Calculated properties

crystal  space group  theory  remark  result
monoclinic Pb₂SnS₂Cl₂  C2/m  r2SCAN+rVV10 shifted to the HSE06 gap  -  calculated onset above band gap 0.11 eV; onset of direct absorption at 10 per μm 2.99 eV; direct absorption at 589 nm 2.5 per μm; efficiency of an ideal solar cell 0.5 μm thick by direct absorption 23.1 %
triclinic C₂₄H₃₀Fe₄O₁₄  P-1  r2SCAN+rVV10 shifted to the HSE06 gap  -  calculated onset above band gap 0.00 eV; onset of direct absorption at 10 per μm 1.62 eV; efficiency of an ideal solar cell 0.5 μm thick by direct absorption 21.6 %
monoclinic KMo₃O₆(PO₄)₂  P2₁/m  r2SCAN+U shifted to the HSE06 gap  -  calculated onset above band gap 0.33 eV; onset of direct absorption at 10 per μm 2.48 eV; direct absorption at 589 nm 0.00 per μm; efficiency of an ideal solar cell 0.5 μm thick by direct absorption 4.9 %
monoclinic Cs₄Sn₂Te₇ (cesium tin telluride)  C2/c  r2SCAN+rVV10 shifted to the HSE06 gap  -  calculated onset above band gap 0.03 eV; onset of direct absorption at 10 per μm 2.24 eV; direct absorption at 589 nm 3.7 per μm; efficiency of an ideal solar cell 0.5 μm thick by direct absorption 22.8 %
triclinic Ca₂Ru₇O₁₈ (calcium ruthenium oxide)  P-1  r2SCAN shifted to the HSE06 gap  -  calculated onset above band gap 0.05 eV; onset of direct absorption at 10 per μm 1.26 eV; direct absorption at 589 nm 39 per μm; efficiency of an ideal solar cell 0.5 μm thick by direct absorption 31.4 %
rhombohedral ZnSb₂Te  R3m  r2SCAN+rVV10 shifted to the HSE06 gap  -  calculated onset above band gap 0.21 eV; onset of direct absorption at 10 per μm 1.47 eV; direct absorption at 589 nm 26 per μm; efficiency of an ideal solar cell 0.5 μm thick by direct absorption 3.9 %
orthorhombic SrAu₂GeSe₄  I222  r2SCAN+rVV10 shifted to the HSE06 gap  -  calculated onset above band gap 1.07 eV; onset of direct absorption at 10 per μm 2.62 eV; direct absorption at 589 nm 0.68 per μm; efficiency of an ideal solar cell 0.5 μm thick by direct absorption 12.4 %
orthorhombic HgCr₂Se₃S  Imm2  r2SCAN shifted to the HSE06 gap  -  calculated onset above band gap 0.26 eV; onset of direct absorption at 10 per μm 2.05 eV; direct absorption at 589 nm 12 per μm; efficiency of an ideal solar cell 0.5 μm thick by direct absorption 12.8 %
Ag(O2)F  P21  r2SCAN+rVV10 shifted to the HSE06 gap  -  calculated onset above band gap 0.02 eV; onset of direct absorption at 10 per μm 2.25 eV; direct absorption at 589 nm 4.0 per μm; efficiency of an ideal solar cell 0.5 μm thick by direct absorption 24.8 %
triclinic Ac₃PdO₆ (actinium palladium oxide)  P-1  r2SCAN shifted to the HSE06 gap  -  calculated onset above band gap 0.01 eV; onset of direct absorption at 10 per μm 1.43 eV; efficiency of an ideal solar cell 0.5 μm thick by direct absorption 32.4 %
trigonal yttrium(II) oxide  P-3m1  r2SCAN+rVV10 shifted to the HSE06 gap  -  calculated onset above band gap 0.29 eV; onset of direct absorption at 10 per μm 1.63 eV; direct absorption at 589 nm 34 per μm; efficiency of an ideal solar cell 0.5 μm thick by direct absorption 24.2 %
monoclinic Ba₃In₂P₄ (barium indium phosphide)  C2/c  r2SCAN+rVV10 shifted to the HSE06 gap  -  calculated onset above band gap 0.27 eV; onset of direct absorption at 10 per μm 2.36 eV; direct absorption at 589 nm 1.2 per μm; efficiency of an ideal solar cell 0.5 μm thick by direct absorption 21.0 %
tetragonal Cs₂TlI₅ (cesium thallium iodide)  I4mm  r2SCAN+rVV10 shifted to the HSE06 gap  -  calculated onset above band gap 0.27 eV; onset of direct absorption at 10 per μm 1.92 eV; direct absorption at 589 nm 20 per μm; efficiency of an ideal solar cell 0.5 μm thick by direct absorption 24.9 %
orthorhombic CsBa₂PaS₅ (cesium barium protactinium sulfide)  Immm  r2SCAN+rVV10 shifted to the HSE06 gap  -  calculated onset above band gap 0.17 eV; onset of direct absorption at 10 per μm 3.12 eV; direct absorption at 589 nm 0.00 per μm; efficiency of an ideal solar cell 0.5 μm thick by direct absorption 7.4 %
orthorhombic CsSnPS₄  Pnma  r2SCAN+rVV10 shifted to the HSE06 gap  -  calculated onset above band gap 0.05 eV; onset of direct absorption at 10 per μm 3.39 eV; direct absorption at 589 nm 0.00 per μm; efficiency of an ideal solar cell 0.5 μm thick by direct absorption 10.2 %
monoclinic Cs₃Nd₂HoTe₆ (cesium neodymium holmium telluride)  C2/m  r2SCAN+rVV10 shifted to the HSE06 gap  4f levels left out  calculated onset above band gap 0.78 eV; onset of direct absorption at 10 per μm 2.76 eV; direct absorption at 589 nm 0.00 per μm; efficiency of an ideal solar cell 0.5 μm thick by direct absorption 6.6 %
monoclinic ZnNiPuO₆ (zinc nickel plutonium oxide)  C2/c  r2SCAN+U shifted to the HSE06 gap  -  calculated onset above band gap 0.04 eV; onset of direct absorption at 10 per μm 2.50 eV; direct absorption at 589 nm 0.00 per μm; efficiency of an ideal solar cell 0.5 μm thick by direct absorption 17.5 %
monoclinic Li₃ScNp₂Se₆ (lithium scandium neptunium selenide)  C2/m  r2SCAN shifted to the HSE06 gap  -  calculated onset above band gap 0.47 eV; onset of direct absorption at 10 per μm 1.92 eV; direct absorption at 589 nm 14 per μm; efficiency of an ideal solar cell 0.5 μm thick by direct absorption 19.0 %
trigonal Cs₂GdTbTe₄ (cesium gadolinium terbium telluride)  P-3m1  r2SCAN+rVV10 shifted to the HSE06 gap  4f levels left out  calculated onset above band gap 0.58 eV; onset of direct absorption at 10 per μm 2.79 eV; direct absorption at 589 nm 0.17 per μm; efficiency of an ideal solar cell 0.5 μm thick by direct absorption 12.1 %
monoclinic Li₅WO₅ (lithium tungsten oxide)  C2/m  r2SCAN+U shifted to the HSE06 gap  -  calculated onset above band gap 0.70 eV; onset of direct absorption at 10 per μm 2.86 eV; direct absorption at 589 nm 0.35 per μm; efficiency of an ideal solar cell 0.5 μm thick by direct absorption 12.0 %
LiTl2RhBr6  P-3m1  r2SCAN+rVV10 shifted to the HSE06 gap  -  calculated onset above band gap 0.22 eV; onset of direct absorption at 10 per μm 3.62 eV; direct absorption at 589 nm 0.00 per μm; efficiency of an ideal solar cell 0.5 μm thick by direct absorption 5.9 %
monoclinic Tl₆I₅Br  C2/m  r2SCAN shifted to the HSE06 gap with spin–orbit coupling  -  calculated onset above band gap 0.10 eV; onset of direct absorption at 10 per μm 2.92 eV; direct absorption at 589 nm 0.00 per μm; efficiency of an ideal solar cell 0.5 μm thick by direct absorption 16.0 %
Co2Ti3W(PO4)6  R3  r2SCAN+U shifted to the HSE06 gap  -  calculated onset above band gap 0.00 eV; onset of direct absorption at 10 per μm 1.61 eV; efficiency of an ideal solar cell 0.5 μm thick by direct absorption 26.2 %
rhombohedral FrBiTe₂ (francium bismuth telluride)  R-3m  r2SCAN shifted to the HSE06 gap with spin–orbit coupling  -  calculated onset above band gap 0.20 eV; onset of direct absorption at 10 per μm 1.27 eV; direct absorption at 589 nm 29 per μm; efficiency of an ideal solar cell 0.5 μm thick by direct absorption 23.4 %
TlCuNpTe3  Cmcm  r2SCAN+rVV10 shifted to the HSE06 gap  -  calculated onset above band gap 0.29 eV; onset of direct absorption at 10 per μm 1.52 eV; direct absorption at 589 nm 24 per μm; efficiency of an ideal solar cell 0.5 μm thick by direct absorption 24.5 %
monoclinic Bi₃AsTe₃  P2₁/m  r2SCAN+rVV10 shifted to the HSE06 gap  -  calculated onset above band gap 0.26 eV; onset of direct absorption at 10 per μm 0.82 eV; direct absorption at 589 nm 110 per μm; efficiency of an ideal solar cell 0.5 μm thick by direct absorption 7.9 %
tetragonal Tl₂MgSnS₄ (thallium magnesium tin sulfide)  I-42m  r2SCAN+rVV10 shifted to the HSE06 gap  -  calculated onset above band gap 1.33 eV; onset of direct absorption at 10 per μm 3.10 eV; direct absorption at 589 nm 0.071 per μm; efficiency of an ideal solar cell 0.5 μm thick by direct absorption 5.7 %
triclinic Pb₂CoPoO₆  P-1  r2SCAN+U shifted to the HSE06 gap  -  calculated onset above band gap 0.30 eV; onset of direct absorption at 10 per μm 2.05 eV; direct absorption at 589 nm 13 per μm; efficiency of an ideal solar cell 0.5 μm thick by direct absorption 24.7 %
trigonal CaZrIrO₆ (calcium zirconium iridium oxide)  P-31c  r2SCAN shifted to the HSE06 gap  -  calculated onset above band gap 0.08 eV; onset of direct absorption at 10 per μm 2.29 eV; direct absorption at 589 nm 0.90 per μm; efficiency of an ideal solar cell 0.5 μm thick by direct absorption 19.5 %
rhombohedral ZrNb₃O₆ (zirconium niobium oxide)  R-3  r2SCAN shifted to the HSE06 gap  -  calculated onset above band gap 0.25 eV; onset of direct absorption at 10 per μm 2.88 eV; direct absorption at 589 nm 0.00 per μm; efficiency of an ideal solar cell 0.5 μm thick by direct absorption 16.1 %
Na2MnAlS4  I-4  r2SCAN shifted to the HSE06 gap  -  calculated onset above band gap 0.11 eV; onset of direct absorption at 10 per μm 1.94 eV; direct absorption at 589 nm 15 per μm; efficiency of an ideal solar cell 0.5 μm thick by direct absorption 23.9 %
tetragonal Cs₂CuI₂Cl₄  I4/mmm  r2SCAN+rVV10 shifted to the HSE06 gap  -  calculated onset above band gap 0.45 eV; onset of direct absorption at 10 per μm 2.91 eV; direct absorption at 589 nm 0.22 per μm; efficiency of an ideal solar cell 0.5 μm thick by direct absorption 14.1 %